Simulation summary

We ran HSE06 + spin-orbit coupling on L12 LuAl3 (space group Pm-3m) and found that its undoped Seebeck coefficient (300 K) is 1 μV/K, its undoped Seebeck coefficient (600 K) is 1 μV/K and its undoped Seebeck coefficient (900 K) is 1 μV/K.

We ran r2SCAN + spin-orbit coupling on Zr3Ni4Ge4 (space group No. 71) (remark: The undoped crystal's own electrons and holes change the coefficient by 10 μV/K or more up to 10²⁰ per cm³ at 300 K, up to 10²¹ at 600 K and up to 10²¹ at 900 K, and the second set's often at heavier doping and lower temperature too. Those values hang on the overlap, and on giving electrons and holes the same relaxation time. HSE06 gives these bands no gap) and found that its undoped Seebeck coefficient (a, 300 K) is 14 μV/K, its undoped Seebeck coefficient (a, 600 K) is 23 μV/K, its undoped Seebeck coefficient (a, 900 K) is 25 μV/K, its undoped Seebeck coefficient (b, 300 K) is 30 μV/K, its undoped Seebeck coefficient (b, 600 K) is 35 μV/K and its undoped Seebeck coefficient (b, 900 K) is 23 μV/K.

We ran r2SCAN + spin-orbit coupling on BaCuP (space group P63/mmc) (remark: The undoped crystal's own electrons and holes change the coefficient by 10 μV/K or more up to 10²⁰ per cm³ at 300 K, up to 10²¹ at 600 K and up to 10²¹ at 900 K, and the second set's often at heavier doping and lower temperature too. Those values, of which some even have their sign reversed, hang on the overlap, and on giving electrons and holes the same relaxation time. r2SCAN can close a real gap. HSE06 gives these bands no gap) and found that its undoped Seebeck coefficient (300 K) is -1 μV/K and its undoped Seebeck coefficient (600 K) is 0 μV/K.

When LaCuS2 (space group No. 14) is calculated with r2SCAN + spin-orbit coupling, the undoped Seebeck coefficient (900 K) is -57 μV/K.

When BaSc2S4 (space group Pnma) is calculated with r2SCAN + spin-orbit coupling, the undoped Seebeck coefficient (a, 900 K) is 264 μV/K, the undoped Seebeck coefficient (b, 900 K) is -588 μV/K and the undoped Seebeck coefficient (c, 900 K) is -261 μV/K.

When HoB2C2 (space group No. 127) is calculated with hybrid DFT (HSE06), the undoped Seebeck coefficient (a, 300 K) is -1 μV/K, the undoped Seebeck coefficient (a, 600 K) is -3 μV/K, the undoped Seebeck coefficient (a, 900 K) is -4 μV/K, the undoped Seebeck coefficient (c, 300 K) is -11 μV/K, the undoped Seebeck coefficient (c, 600 K) is -22 μV/K and the undoped Seebeck coefficient (c, 900 K) is -28 μV/K.

When orthorhombic SiAs2 (space group No. 55) is calculated with HSE06 + spin-orbit coupling, the undoped Seebeck coefficient (900 K) is -223 μV/K.

We ran HSE06 + spin-orbit coupling on stannite CuZn2GaSe4 and found that its undoped Seebeck coefficient (a, 900 K) is -688 μV/K and its undoped Seebeck coefficient (c, 900 K) is -679 μV/K.

We ran r2SCAN + spin-orbit coupling on Mg2HgCdSe4 (space group No. 121) and found that its undoped Seebeck coefficient (900 K) is -602 μV/K.

We ran r2SCAN + spin-orbit coupling on AgTaS3 (space group No. 63) (remark: The undoped crystal's own electrons and holes change the coefficient by 10 μV/K or more up to 10¹⁹ per cm³ at 300 K, up to 10²⁰ at 600 K and up to 10²⁰ at 900 K, and the second set's often at heavier doping and lower temperature too. Those values hang on the gap, and on giving electrons and holes the same relaxation time. r2SCAN usually makes a gap too narrow. HSE06 gives these bands a gap of 0.41 eV) and found that its undoped Seebeck coefficient (c, 300 K) is 86 μV/K, its undoped Seebeck coefficient (c, 600 K) is 80 μV/K and its undoped Seebeck coefficient (c, 900 K) is 80 μV/K.

When BaAu2SnS4 (space group No. 23) is calculated with HSE06 + spin-orbit coupling, the undoped Seebeck coefficient (900 K) is -37 μV/K.

When Ba4TeSe3 (space group No. 47) is calculated with r2SCAN + spin-orbit coupling, the undoped Seebeck coefficient (900 K) is -505 μV/K.

We ran r2SCAN + spin-orbit coupling on SrCaS6 (space group No. 5) and found that its undoped Seebeck coefficient (best conducting, 600 K) is 321 μV/K, its undoped Seebeck coefficient (best conducting, 900 K) is 237 μV/K, its undoped Seebeck coefficient (second, 600 K) is -26 μV/K, its undoped Seebeck coefficient (second, 900 K) is 81 μV/K, its undoped Seebeck coefficient (third, 600 K) is 629 μV/K and its undoped Seebeck coefficient (third, 900 K) is 467 μV/K.

When LaAuO (space group No. 129) is calculated with r2SCAN + spin-orbit coupling (remark: The undoped crystal's own electrons and holes change the coefficient by 10 μV/K or more up to 10¹⁹ per cm³ at 600 K and up to 10²⁰ at 900 K, and the second set's often at heavier doping and lower temperature too. Those values, of which some even have their sign reversed, hang on the gap, and on giving electrons and holes the same relaxation time. r2SCAN usually makes a gap too narrow. HSE06 gives these bands a gap of 0.34 eV), the undoped Seebeck coefficient (300 K) is -267 μV/K, the undoped Seebeck coefficient (600 K) is -198 μV/K and the undoped Seebeck coefficient (900 K) is -155 μV/K.

When RhSi3P3 (space group No. 4) is calculated with HSE06 + spin-orbit coupling, the undoped Seebeck coefficient (best conducting, 900 K) is -27 μV/K, the undoped Seebeck coefficient (second, 900 K) is -19 μV/K and the undoped Seebeck coefficient (third, 900 K) is -366 μV/K.

We ran r2SCAN + spin-orbit coupling on Bi2Se3 (space group No. 11) (remark: The undoped crystal's own electrons and holes change the coefficient by 10 μV/K or more up to 10¹⁹ per cm³ at 600 K and up to 10²⁰ at 900 K, and the second set's often at heavier doping and lower temperature too. Those values, of which some even have their sign reversed, hang on the gap, and on giving electrons and holes the same relaxation time. r2SCAN usually makes a gap too narrow. HSE06 gives these bands a gap of 0.62 eV) and found that its undoped Seebeck coefficient (third, 300 K) is -679 μV/K, its undoped Seebeck coefficient (third, 600 K) is -302 μV/K and its undoped Seebeck coefficient (third, 900 K) is -168 μV/K.

When cubic Hf3N4 (space group No. 220) is calculated with r2SCAN + spin-orbit coupling, the undoped Seebeck coefficient (600 K) is -380 μV/K and the undoped Seebeck coefficient (900 K) is -266 μV/K.

When BaSrMgSb2 (space group No. 36) is calculated with r2SCAN + spin-orbit coupling (remark: The undoped crystal's own electrons and holes change the coefficient by 10 μV/K or more up to 10¹⁸ per cm³ at 900 K, and the second set's often at heavier doping and lower temperature too. Those values hang on the gap, and on giving electrons and holes the same relaxation time. r2SCAN usually makes a gap too narrow. HSE06 gives these bands a gap of 0.86 eV), the undoped Seebeck coefficient (600 K) is -161 μV/K and the undoped Seebeck coefficient (900 K) is -141 μV/K.

We ran HSE06 + spin-orbit coupling on SnGeS2 (space group Pmc21) and found that its undoped Seebeck coefficient (600 K) is -155 μV/K and its undoped Seebeck coefficient (900 K) is -192 μV/K.

When AuGe2S2 (space group No. 12) is calculated with r2SCAN + spin-orbit coupling (remark: The undoped crystal's own electrons and holes change the coefficient by 10 μV/K or more up to 10²¹ per cm³ at 300 K, up to 10²¹ at 600 K and up to 10²¹ at 900 K, and the second set's often at heavier doping and lower temperature too. Those values hang on the overlap, and on giving electrons and holes the same relaxation time. r2SCAN can close a real gap. HSE06 gives these bands no gap), the undoped Seebeck coefficient (300 K) is 20 μV/K, the undoped Seebeck coefficient (600 K) is 26 μV/K and the undoped Seebeck coefficient (900 K) is 26 μV/K.

When Cu2HgSnSeS3 (space group No. 8) is calculated with r2SCAN + spin-orbit coupling (remark: The undoped crystal's own electrons and holes change the coefficient by 10 μV/K or more up to 10¹⁹ per cm³ at 300 K, up to 10²⁰ at 600 K and up to 10²⁰ at 900 K, and the second set's often at heavier doping and lower temperature too. Those values, of which some even have their sign reversed, hang on the gap, and on giving electrons and holes the same relaxation time. r2SCAN usually makes a gap too narrow. HSE06 gives these bands a gap of 0.62 eV), the undoped Seebeck coefficient (300 K) is -71 μV/K, the undoped Seebeck coefficient (600 K) is -50 μV/K and the undoped Seebeck coefficient (900 K) is -49 μV/K.

We ran r2SCAN + spin-orbit coupling on In7GeIrO8 (space group No. 216) (remark: The undoped crystal's own electrons and holes change the coefficient by 10 μV/K or more up to 10¹⁸ per cm³ at 600 K and up to 10²⁰ at 900 K, and the second set's often at heavier doping and lower temperature too. Those values, of which some even have their sign reversed, hang on the gap, and on giving electrons and holes the same relaxation time. r2SCAN usually makes a gap too narrow. HSE06 gives these bands a gap of 1.29 eV; The holes are so heavy that they may hop rather than move in bands, which the calculation assumes) and found that its undoped Seebeck coefficient (600 K) is -498 μV/K and its undoped Seebeck coefficient (900 K) is -329 μV/K.

We ran r2SCAN + spin-orbit coupling on AlPSe4 (space group No. 112) and found that its undoped Seebeck coefficient (a, 900 K) is -453 μV/K and its undoped Seebeck coefficient (c, 900 K) is -385 μV/K.

When Hg4Te3Se (space group No. 31) is calculated with r2SCAN + spin-orbit coupling (remark: The undoped crystal's own electrons and holes change the coefficient by 10 μV/K or more up to 10¹⁹ per cm³ at 300 K, up to 10²⁰ at 600 K and up to 10²⁰ at 900 K, and the second set's often at heavier doping and lower temperature too. Those values, of which some even have their sign reversed, hang on the gap, and on giving electrons and holes the same relaxation time. r2SCAN usually makes a gap too narrow. HSE06 gives these bands no gap), the undoped Seebeck coefficient (c, 300 K) is -94 μV/K, the undoped Seebeck coefficient (c, 600 K) is -84 μV/K and the undoped Seebeck coefficient (c, 900 K) is -76 μV/K.